Simulation summary

| crystal | symmetry | functional | mean width of the phonons, as a share of their frequency, in r2SCAN+U at 300 K [%] |
|---|---|---|---|
| BaPr2NiO5 | Immm, no. 71 | Boltzmann equation in r2SCAN+U | 9.6 |